Computed values

EAM (force field) gives Fe₃Pd₅ [#65] a unit cell volume of 218.8 Å³ and a number of formula units Z of 2.
HSE06 gives chalcopyrite zinc silicon arsenide a unit cell volume of 345.4 Å³ and a number of atoms in the cell of 16.
r2SCAN+rVV10 predicts that Tl₃OsBr₇ [#1] has a unit cell volume of 332.8 Å³, a number of atoms in the cell of 11 and a volume per atom of 30.25 Å³.
r2SCAN predicts that WSiP₃ [#160] has a unit cell volume (hexagonal axes) of 549.6 Å³, a number of formula units Z of 6 and a volume per atom of 18.32 Å³.